First-principles data

compound; space group; functional; volume scaling exponent of the magnetic moment; B [GPa]
Mg2Zr intermetallic; I4/mmm; DFT-r2SCAN; 0.89; 56.9